crystal  space group  system  method  remark  result
orthorhombic Ga5Zr3  Pmmm  -  MVS  -  density of states N(E) averaged over approximately E_F ± 0.2 eV 0.443 states/eV per atom
hexagonal Bi2Hf6Ir  P-62m  -  r²SCAN  -  EFG asymmetry parameter η at the Bi site 0.00
monoclinic Cu2In2S3Te  C2  -  r²SCAN  -  m* of holes at 18° from the a-axis 0.65 mₑ; hole eff. mass (b direction) 0.93 mₑ; effective mass of holes at 18° to the ab-plane normal 1.3 mₑ
In5Sn  C2/m  -  r²SCAN  -  C46 1.4 GPa
tetragonal IrMgRhV  P4mm  -  r²SCAN  -  imaginary part of the interband dielectric function at 3 eV 21; imaginary part of the interband dielectric function at 5 eV 9.4
triclinic Bi2FeO6Ti  P1  -  r2SCAN+U and HSE06  signs depend on the cell's orientation  d21 55.5 pC/N; d22 -71.9 pC/N; d23 -10.3 pC/N; d24 107 pC/N; d25 -28.9 pC/N; d26 -15.6 pC/N
monoclinic LaNi3Zn9  C2/m  -  r²SCAN  -  Bader partial charge averaged over La sites 1.42 e; Bader partial charge averaged over Ni sites -0.41 e; Bader partial charge averaged over Zn sites -0.02 e
orthorhombic Pt3Se8Ta2  Pbam  tantalum vacancy, growth conditions giving the lowest defect formation energy  r2SCAN with HSE06 band edges  -  formation energy with the Fermi level at midgap 3.28 eV
NdCuOTe  P4/nmm  -  r2SCAN shifted to the HSE06 gap  4f levels left out  theoretical absorption threshold measured from the band-gap energy 0.60 eV; E_onset (direct absorption, α = 10/μm) 3.22 eV; 589 nm absorption coefficient due to k-conserving transitions 0.00 per μm; limiting efficiency of a 0.5-micrometre-thick solar cell based on the direct absorption spectrum 5.8 %
monoclinic Ca2MnO8Ta2  C2/c  -  r2SCAN+U  -  √⟨u_a²⟩ of Ca at 298 K 0.125 Å; √⟨u_b²⟩ of Ca at 298 K 0.084 Å; root mean square atomic displacement (Ca, ∥ c, 298 K) 0.090 Å; √⟨u_a²⟩ of Mn at 298 K 0.092 Å; √⟨u_b²⟩ of Mn at 298 K 0.102 Å; root mean square atomic displacement (Mn, ∥ c, 298 K) 0.082 Å
Rh2AsTe  P4mm  -  r2SCAN+rVV10  -  Re(ε) at 633 nm 16; imaginary part of the relative permittivity at 633 nm 15
orthorhombic PtSi  Pnma  dilute Al solute  r²SCAN  it replaces Si; with a chemical potential of -0.44 eV for the replaced atom  solution enthalpy referenced to the pure solute element -1.55 eV
orthorhombic GeHf2Zr  Cmcm  -  r²SCAN  -  450 nm reflectance 49 %; 550 nm reflectance 52 %; 633 nm reflectance 57 %; 650 nm reflectance 57 %
monoclinic CaCl12Mn5  C2/m  -  r2SCAN+U+rVV10  -  electric field gradient V_zz at Ca 0.94 ×10²¹ V/m²; EFG asymmetry parameter η at the Ca site 0.00; unsigned quadrupole coupling constant (QCC) of Ca 0.927 MHz; highest Ca NQR frequency 0.199 MHz
tetragonal Hg2Mg3S3Te2  I-4m2  -  PET-MAD-S 1.6 (machine-learned potential)  -  Hill shear modulus 17.47 GPa; Young's modulus E in the Hill approximation 46.78 GPa; single-crystal elastic constant C11 78.35 GPa; single-crystal elastic constant C12 27.35 GPa; single-crystal elastic constant C13 41.90 GPa; single-crystal elastic constant C33 57.77 GPa
rhombohedral CPd2V2  R-3m  -  GGA-PBEsol  -  lowest ω_opt(Γ) (< 0 if imaginary) 75.86 cm⁻¹; phonon contribution to the basal-plane electrical resistivity at 300 K 15.85 μΩ cm; e-ph resistivity at 300 K (I ∥ c) 70.42 μΩ cm; EPC constant λ 0.561; electronic mean free path at T = 300 K 4.369 nm